{"formula": "YAuSnTe3 (yttrium gold tin telluride)", "sg": "Pnma", "xc": "r²SCAN+rVV10", "electron mass (along b) [m_e]": 0.56, "electron mass (along a) [m_e]": 0.75, "electron mass (along c) [m_e]": 0.83}
{"formula": "scheelite-type yttrium orthovanadate", "case": "Y-site Mg", "xc": "DD-RSH-CAM", "remark": "further charges may be stable", "transition level above valence band (0/-1) [eV]": 1.59, "transition level below conduction band (0/-1) [eV]": 4.12}
{"formula": "Cu4Au5Ga2 intermetallic", "sg": "C2/m", "xc": "r2SCAN", "resistivity times mean free path along worst axis [×10⁻¹⁶ Ω m²]": 12.5}
{"formula": "RbNaSe (rubidium sodium selenide)", "sg": "P4/nmm", "xc": "r2SCAN", "mean electron mass [m_e]": 0.26}
{"formula": "boron nitride (110) (F-43m)/germanium(111) (Fd-3m) interface, fit 2", "xc": "r²SCAN+rVV10", "work of separation [J/m²]": 1.00, "shortest distance across [Å]": 2.18, "interface dipole [eV]": 0.136}
{"formula": "Ag2HgGeS4", "sg": "Pc", "case": "Hg monovacancy, in the growth limit that most favours this defect", "xc": "r²SCAN with HSE06 band edges", "formation energy with Fermi level at valence band top (charge +2) [eV]": 0.93, "formation energy with Fermi level at valence band top (charge +1) [eV]": 1.55, "formation energy with Fermi level at valence band top (charge -1) [eV]": 2.34, "formation energy with Fermi level at valence band top (charge -2) [eV]": 2.58}
{"formula": "MoP (molybdenum phosphide)", "sg": "Cmcm", "case": "lattice parameters set to CrP values", "xc": "r2SCAN", "mean distance to the nearest neighbour [Å]": 2.219, "mean distance from the Mo site to its 7 nearest neighbours [Å]": 2.401}
{"formula": "ditantalum silicide (211) (I4/mcm)/zinc telluride (100) (F-43m) interface", "xc": "r²SCAN+rVV10", "shortest distance across [Å]": 2.53, "interface dipole [eV]": -1.39}
{"formula": "La3AgAl3", "sg": "C2/m", "xc": "r2SCAN", "energy of formation [eV/atom]": -0.4}
{"formula": "Ca2Cu3ZnSi4", "sg": "P-4m2", "xc": "r2SCAN", "remark": "metallic, and in good metals electrons carry most of the heat", "bulk over shear modulus": 1.92, "longitudinal sound speed [km/s]": 5.90, "transverse sound speed [km/s]": 3.27, "mean sound speed [km/s]": 3.64, "Debye temperature [K]": 428, "minimum lattice thermal conductivity [W/(m K)]": 1.1}
{"formula": "Ga2Al3Se8 (gallium aluminum selenide)", "sg": "C2/m", "xc": "HSE06", "energy of formation [eV/atom]": -0.7}
{"formula": "C16H16N6O8", "sg": "C2", "xc": "r²SCAN+rVV10", "electrons per atom (filled shells, C 2p)": 2.7, "band centre from the valence band top (filled shells, C 2p) [eV]": -4.89, "electrons per atom (filled shells, H 1s)": 0.6, "band centre from the valence band top (filled shells, H 1s) [eV]": -6.29, "electrons per atom (filled shells, O 2p)": 4.6, "band centre from the valence band top (filled shells, O 2p) [eV]": -3.33}
{"formula": "KTl2VCl6 (potassium thallium vanadium chloride)", "sg": "R-3", "xc": "r²SCAN+U+rVV10", "energy of formation [eV/atom]": -1.5}
{"formula": "Cs2InH5 (cesium indium hydride)", "sg": "P4/mmm", "case": "[110] axis strained uniaxially by +1%", "xc": "LDA", "calculated smallest direct gap [eV]": 1.683}
{"formula": "BaMgAl3", "sg": "I-4m2", "case": "-1% uniaxial strain along [100]", "xc": "HSE06", "lowest optical phonon at the zone centre (negative if imaginary) [cm⁻¹]": 111.8}
{"formula": "LiZnGaSi3AsSe", "sg": "R-3m", "xc": "r2SCAN", "net moment [μB/atom]": 0.0}
{"formula": "ordered AgInTe0.5Se1.5", "sg": "C2", "case": "p-type transport", "xc": "r²SCAN + spin-orbit coupling", "remark": "The undoped crystal's own electrons and holes change the coefficient by 10 μV/K or more up to 10¹⁸ per cm³ at 600 K and up to 10¹⁹ at 900 K, and the second set's often at heavier doping and lower temperature too. Those values, of which some even have their sign reversed, hang on the gap, and on giving electrons and holes the same relaxation time. r2SCAN usually makes a gap too narrow. HSE06 gives these bands a gap of 0.85 eV", "Seebeck coefficient at 900 K (doping 1e+18 per cm³) [μV/K]": -147, "Seebeck coefficient at 900 K (doping 1e+19 per cm³) [μV/K]": 274, "Seebeck coefficient at 900 K (doping 1e+20 per cm³) [μV/K]": 281, "Seebeck coefficient at 900 K (doping 1e+21 per cm³) [μV/K]": 130}
{"formula": "EuBi2O4I", "sg": "P4/mmm", "case": "300 K", "xc": "r2SCAN", "median free path (heat carriers) [nm]": 20, "median speed (heat carriers) [km/s]": 1.9, "median lifetime (heat carriers) [ps]": 12}
{"formula": "K2Sc2SnO6", "sg": "C2/m", "xc": "r2SCAN", "mean electron mass [m_e]": 0.59}
{"formula": "BaCo2SnN2", "sg": "Pmmn", "xc": "r2SCAN", "energy of formation [eV/atom]": -0.1}
{"formula": "CdNpTiO6 (cadmium neptunium titanium oxide)", "sg": "P-31c", "xc": "r2SCAN", "mean electron mass [m_e]": 3.20}
{"formula": "Bi3O4Cl", "sg": "C2/c", "xc": "r2SCAN", "remark": "without LO-TO splitting", "top optical phonon [cm-1]": 653}
{"formula": "TiTe3O8 (titanium tellurite)", "sg": "Ia-3", "experiment": "static permittivity = 36 (ceramic, microwave, about 4 GHz, 12% porosity)", "xc": "r2SCAN", "static permittivity": 65}
{"formula": "Au2CSe", "sg": "Amm2", "xc": "r²SCAN+rVV10", "calculated band gap [eV]": 0.0}